Calculated properties

Crystal, Symmetry, Method, Result
HfLa6PbO12, "R-3, no. 148", r2SCAN+rVV10, cell volume (hexagonal axes) 1052 Å³; number of formula units Z 3
Li3Mn2P4O14, "P1, no. 1", r2SCAN+U, cell volume (23 atoms) 269.1 Å³; volume per atom 11.70 Å³
Ni2PtFe, "R-3m, no. 166", SevenNet-0 (machine-learned potential), cell volume (hexagonal axes) 149.3 Å³; number of atoms in the cell 12
CdAu2SiTe4, "I-4, no. 82", HSE06, cell volume (16 atoms) 493.6 Å³